DFT results

When Cs2Tl3Cl5 (C2/m) is calculated with r2SCAN+rVV10 shifted to the HSE06 gap, the RI at 589 nm (along b) is 1.87, the refractive index at 589 nm nearly normal to the ab plane is 1.92 and the refractive index for 589 nm light polarised at an angle of 5° to the a-axis is 1.94.

When CdMoO2(PO4) (No. 14) is calculated with r2SCAN+U, the net spin moment is 0.00 μB per atom.

When layered LiNbO2 is calculated with HISS, the lowest zone-center optical phonon frequency (negative if imaginary) is 70.50 cm⁻¹.

We ran r2SCAN on NiCu (No. 166) and found that its plasma energy is 5.36 eV, its RMS Fermi velocity is 3.30 ×10⁵ m/s, its ρ·λ is 7.50 ×10⁻¹⁶ Ω m², its smallest intraband plasma frequency is 4.29 eV, its highest plasma frequency ωp in any direction is 5.82 eV and its ρ0λ along the best axis is 6.11 ×10⁻¹⁶ Ω m².

When a random alloy of Gd3Nb0.7Sb0.3O7 (No. 63) is calculated with r2SCAN (remark: The cell didn't keep the structure that is given, since the atoms of one kind of site moved 0.22 Å together, so its values are those of a distorted form), the E_mix is -1.8 meV atom⁻¹, the alloy interaction parameter is -0.092 eV per shared site, the net spin magnetization is 0.00 μB per atom, the calculated density is 7.51 g/cm³ and the volume expansion relative to Vegard's rule is 0.7 %.

When Fm-3m KF(100) on Fm-3m LiCl(100) is calculated with r2SCAN+rVV10 with HSE06 band edges, the ΔEv (KF relative to LiCl) is -1.72 eV and the ΔEc (KF relative to LiCl) is -1.22 eV.

When Am (No. 225) is calculated with r2SCAN, the 450 nm reflectance is 56 %, the 550 nm reflectance is 56 %, the 633 nm reflectance is 55 % and the 650 nm reflectance is 55 %.

We ran r2SCAN on GdSc3O6 (No. 61) and found that its theoretical minimum direct band gap is 4.74 eV.

We ran PBE0 on ordered Mg0.5Zn0.5Se (No. 156) (at p = 4.5 GPa) and found that its theoretical band gap Eg is 3.65 eV.

We ran r2SCAN+rVV10 on CsFe2S3 (No. 63) and found that its maximum phonon wavenumber is 415 cm⁻¹, its frequency of the highest longitudinal optical (LO) mode at the Γ point is 413 cm⁻¹, its average phonon frequency is 200 cm⁻¹, its equivalent Debye temperature for the first phonon frequency moment is 383 K, its width of the widest forbidden frequency range between phonon bands is 75 cm⁻¹ and its ZPE is 37.2 meV atom⁻¹.

We ran r2SCAN on ErSnGe (Cmcm) and found that its EFG Vzz (Sn) is -16.7 ×10²¹ V/m², its electric field gradient asymmetry η at the tin nucleus is 0.13, its EFG Vzz (Ge) is -11.0 ×10²¹ V/m², its electric field gradient asymmetry η at the germanium nucleus is 0.71, its abs(CQ) for Ge is 52.0 MHz and its highest NQR transition frequency for Ge is 8.30 MHz.

We ran r2SCAN on BaPd4P2 (No. 65) and found that its ε″ (interband, 0.5 eV) is 54, its ε″ (interband, 0.75 eV) is 31, its ε″ (interband, 1 eV) is 24, its ε″ (interband, 1.25 eV) is 16, its ε″ (interband, 1.5 eV) is 12 and its ε″ (interband, 2 eV) is 12.

We ran PBEsol on YZrCu2Ge2 (P-6m2) and found that its E_f is -0.68 eV per atom.

When FrBiBr6 (No. 148) is calculated with HSE06, the mean atomic volume is 40.6 A^3/atom.

We ran the RPA on formation and cohesion (on r2SCAN's orbitals) on Pd6Zn2B (No. 225) and found that its RPA atomization energy per atom is 3.69 eV per atom and its formation energy from exact exchange plus RPA correlation (EXX+RPA) is -0.44 eV per atom.

When TaPd (No. 129) is calculated with SCAN, the electronic DOS in a window of about ±0.2 eV centered on the Fermi energy is 0.492 states/eV per atom and the mean magnitude of the group velocity on the Fermi surface is 4.985 10⁵ m/s.

We ran r2SCAN on Sc4RhAu3 (No. 47) and found that its EFG Vzz (Rh) is 2.46 ×10²¹ V/m² and its electric field gradient asymmetry η at the rhodium nucleus is 0.61.

We ran r2SCAN+rVV10 on CdAs2 (No. 92) and found that its energy above the hull (EAH) is 22 meV atom⁻¹, its atomization energy per atom is 2.59 eV per atom and its calculated density is 5.37 g/cm³. Measurements on CdAs2 (tetragonal, I4122) find a density of 5.64 g/cm³.

We ran r2SCAN on Lu2CrThO8 (P-42m) and found that its E_f is -3.26 eV per atom.

When Zr2TaNbGe2 (Immm) is calculated with r2SCAN, the Re(ε) at 633 nm is 3.9 and the imaginary part of the relative permittivity at 633 nm is 23.

When a Ca3Al2O6(10-11) slab (No. 148) is calculated with r2SCAN (remark: may be polar), the surface energy γ is 1.52 J/m2.

When Mg3NTe2 (No. 166) is calculated with r2SCAN+rVV10, the calculated density is 3.92 g/cm³, the energy above the lowest-energy combination of other phases is 107 meV atom⁻¹ and the atomization energy per atom is 3.39 eV per atom.

We ran r2SCAN+rVV10 on Sr3Te2S (No. 139) and found that its specific isochoric heat capacity cv at T = 298 K is 0.264 J/(g K).

We ran RPA@r2SCAN on BaZnBO3F (P-6) and found that its E_f is -2.84 eV per atom.

We ran r2SCAN on CsYTe3O8 (No. 148) and found that its density-of-states mass of conduction electrons is 7.7 m_0, its electron effective density of states (Nc) at 300 K is 5.4e+20 per cm³, its energy distance from the lowest conduction band to the next is 0.00 eV, its hole effective mass mh* is 4.0 m_0, its hole DOS mass mdh is 9.6 m_0 and its effective DOS Nv (T = 300 K) is 7.5e+20 per cm³.

When Na6ZnSn2 (No. 12) is calculated with r2SCAN, the bulk modulus divided by modulus of rigidity is 1.66, the longitudinal elastic wave velocity (vl) is 3.33 km/s, the transverse acoustic velocity is 1.92 km/s, the average acoustic velocity is 2.13 km/s, the ΘD is 209 K and the minimal lattice thermal conductivity (k_min) is 0.43 W/mK.

We ran r2SCAN on a TlCrS2(11-20) slab (No. 160) and found that its surface energy γ is 0.64 J/m2.

When a NaNd3GeS7(11-20) slab (No. 173) (top layer Nd, then S, from the bulk band edges) is calculated with HSE06 (remark: 4f levels left out), the VBM depth below vacuum is 5.10 eV.

When Ag(001) in contact with Si-terminated La2SiO5(010) (X1 oxyorthosilicate structure) is calculated with r2SCAN+rVV10, the interfacial distance is 2.12 Å.

When Sc3GaN (No. 221) is calculated with MS0, the E_f is -1.19 eV per atom.

When InSn4As5 (No. 160) is calculated with r2SCAN + spin-orbit coupling, the magnitude of the valence-band spin splitting is 45 meV, the conduction-band spin splitting Δc is 0.00 meV and the spin-splitting coefficient α for conduction electrons is 0.13 eV Å.

We ran r2SCAN on KMoO2(PO4) (No. 70) and found that its optical dielectric constant is 2.97, its ionic contribution to the dielectric constant is 6.52, its refractive index n is 1.72, its linear birefringence is 0.107, its R (below Eg) is 0.071 and its optical polarizability is 12.6 Å³ per formula unit.